{"formula": "rhombohedral ordered Cd0.2Zn0.8S", "sg": "R3m, no. 160", "xc": "BLYP", "unit cell volume (hexagonal axes, 30 atoms) [Å³]": 674.6}